Calculated properties

crystal & space group & system & method & remark & result \\
\hline
alpha-Si$_3$N$_4$ & - & vacant Si site, 6c site (0.08, 0.51, 0), most favorable growth conditions for this defect & r2SCAN with HSE06 band edges & further charges may be stable & ΔH$_f$ (E$_F$ = E$_{VBM}$ + E$_g$/2) 6.72 eV \\
Ca$_2$GaAl$_2$ & C2/m & Ga-site Zn, 1 of 6 replaced & AM05 & doubtful: it includes the strain energy of another functional's geometry & substitutional energy 0.6 eV \\
B$_{14}$As$_3$P$_{11}$ (01-11) surface & P3m1 & - & r2SCAN+rVV10 & may be polar & surface energy σ 1.9 J m⁻² \\
NpGa$_2$ & Fd-3m & - & DFT (LDA) & without LO-TO splitting & highest optical phonon frequency at Γ 272 1/cm \\
Ga$_2$SbTe$_3$Se & Cm & - & DFT-r2SCAN & - & ΔE$_f$ -0.3 eV atom⁻¹ \\
NbFeB4 & P6/mmm & - & DFT-r2SCAN & - & unscreened intraband plasma energy 3.09 eV; lowest-energy plasmon 23.48 eV; α$_s$ (opaque sample) 42 %; visible light transmittance of a 10 nm film 17 %; mean ε2 over 800–2500 nm (interband only, no Drude term) 38 \\
CsIr$_2$As$_2$ & I4/mmm & - & DFT-r2SCAN & - & plasma frequency ω$_p$ 3.30 eV; root mean square (RMS) electron velocity on the Fermi surface 6.37 ×10⁵ m/s; ρλ 28.9 ×10⁻¹⁶ Ω m²; ω$_p$,min 1.59 eV; Drude plasma energy (maximum over directions) 3.89 eV; resistivity × MFP along the best axis 20.8 ×10⁻¹⁶ Ω m² \\
C14H13NOS & P21 & - & r2SCAN+rVV10 & - & electric field gradient (EFG) V$_{zz}$ at oxygen nuclei 20.1 ×10²¹ V/m²; EFG asymmetry parameter η at the O site 0.98; O quadrupolar coupling constant C$_Q$ (absolute value) 12.5 MHz; maximum oxygen nuclear quadrupole resonance (NQR) frequency 3.31 MHz; electric field gradient (EFG) V$_{zz}$ at nitrogen nuclei -6.83 ×10²¹ V/m²; EFG asymmetry parameter η at the N site 0.24 \\
Rh$_5$AgZn$_6$ & Immm & - & DFT-r2SCAN & - & ΔE$_f$ -0.4 eV atom⁻¹ \\
RbKBr2F2 & Cmcm & +3% biaxial strain in the (100) plane & DFT-r2SCAN & - & mean atomic volume 26 Å3/atom \\
Sc5Si2Sb2 & Cmce & - & DFT-r2SCAN & - & volume-specific absorption cross-section σ$_{abs}$/V of a small sphere in H₂O (400–700 nm) 15 μm²/μm³; volume-specific absorption cross-section σ$_{abs}$/V of a small sphere in H₂O (700–1350 nm) 5.0 μm²/μm³ \\
CeNiGe3 & I4mm & (110) surface & DFT (LDA) & - & surface energy σ 1.3 J m⁻² \\
C14H14MnN4O4 & Iba2 & - & r2SCAN+rVV10 & - & theoretical band-gap energy 2.1 eV \\
ZrIr4Zn2Sn & P4/mmm & - & DFT-r2SCAN & - & ΔE$_f$ -0.5 eV atom⁻¹ \\
InAlPAs & Pmn21 & - & MACE-MPA-0 (machine-learned potential) & - & wavenumber of the lowest-lying optical phonon at the Brillouin zone centre (negative if imaginary) 67.08 1/cm \\
half-Heusler NbRuSb & - & Sb-site C, at the chemical potential limit most favorable to the defect & r2SCAN with HSE06 band edges & - & formation energy at the VBM for charge state +1 5.20 eV; formation energy at the VBM for charge state 0 5.61 eV; formation energy at the VBM for charge state -1 6.08 eV \\